| Crystal | Space group | System | Theory | Remark | Result |
|---|---|---|---|---|---|
| Hf4C2SbAs | P-6m2 | - | PET-MAD-S 1.6 (machine-learned potential) | without LO-TO splitting | top zone-centre optical mode 535 cm⁻¹ |
| ScNbC2 | P63/mmc | - | r2SCAN | - | enthalpy of formation -0.63 eV atom⁻¹ |
| Rb₆O₂Se | P31m | T/K = 300 | r2SCAN+rVV10 | - | median velocity of phonons carrying heat along the worst-conducting direction 0.96 km/s; median phonon scattering time for heat-carrying modes in the direction of poorest heat conduction 8.4 ps |
| CaCuScSe3 | P21/m | - | r2SCAN + SOC | The undoped crystal's own electrons and holes change the coefficient by 10 μV/K or more up to 10¹⁸ per cm³ at 600 K and up to 10¹⁹ at 900 K, and the second set's often at heavier doping and lower temperature too. Those values, of which some even have their sign reversed, hang on the gap, and on giving electrons and holes the same relaxation time. r2SCAN usually makes a gap too narrow. HSE06 gives these bands a gap of 1.21 eV | thermoelectric power of the undoped crystal along its lowest-resistivity direction at room temperature 55 μV/K; thermoelectric power of the undoped crystal along its lowest-resistivity direction at 600 K 27 μV/K; thermoelectric power of the undoped crystal along its lowest-resistivity direction at 900 K 10 μV/K; intrinsic S at room temperature along the principal axis with the second-largest σ -857 μV/K; intrinsic S at T = 600 K along the principal axis with the second-largest σ -539 μV/K; intrinsic S at T = 900 K along the principal axis with the second-largest σ -406 μV/K |
| HfBi₂ | Pnnm | - | r2SCAN+rVV10 | - | plasma energy ħω_p 1.67 eV; Fermi-surface rms average of vF 3.62 ×10⁵ m/s; figure of merit ρ0λ 70.3 ×10⁻¹⁶ Ω m²; minimum plasma frequency 1.36 eV; largest principal plasma frequency 1.94 eV; best-axis ρλ 54.5 ×10⁻¹⁶ Ω m² |
| Sr₂Ag₂Sn | P4/mbm | - | r2SCAN | - | nearest-neighbour spacing d(Ag–Ag) 2.73 angstrom; nearest-neighbour Sr–Ag distance 3.13 angstrom; nearest-neighbour Ag–Sn distance 3.21 angstrom |
| Y₄Ge₅Si₂ | P2/m | - | r2SCAN | - | elastic constant C44 63.5 GPa; elastic constant C55 35.5 GPa; elastic constant C66 61.3 GPa; elastic constant C15 9.9 GPa; elastic constant C25 4.8 GPa; elastic constant C35 5.6 GPa |
| L10 PdZn | - | - | r2SCAN | - | imaginary dielectric function ε2 (interband only) at 3 eV 9.3; imaginary dielectric function ε2 (interband only) at 5 eV 6.6 |